First-principles data

[r²SCAN] W₃Co₂₀B₆ (Fm3̄m): electrons per atom (filled shells, W 5d) = 4.9, band centre from the Fermi level (filled shells, W 5d) = -3.63 eV, electrons per atom (filled shells, Co 3d) = 7.8, band centre from the Fermi level (filled shells, Co 3d) = -2.60 eV, electrons per atom (filled shells, B 2p) = 2.8, band centre from the Fermi level (filled shells, B 2p) = -4.79 eV
[r2SCAN+rVV10] Tl₂PaBr₄Cl₂ (C2/m): electrons per atom (filled shells, Br 4p) = 5.2, band centre from the valence band top (filled shells, Br 4p) = -3.59 eV, electrons per atom (filled shells, Cl 3p) = 5.3, band centre from the valence band top (filled shells, Cl 3p) = -4.10 eV
[r²SCAN] BaLaSn2 (Cmcm): electrons per atom (filled shells, Sn 5s) = 1.5, band centre from the Fermi level (filled shells, Sn 5s) = -7.34 eV, electrons per atom (filled shells, Sn 5p) = 3.1, band centre from the Fermi level (filled shells, Sn 5p) = -2.18 eV
[r2SCAN+U] Sr₂GdWO₆ (C2/m): electrons per atom (filled shells, O 2p) = 5.0, band centre from the valence band top (filled shells, O 2p) = -4.07 eV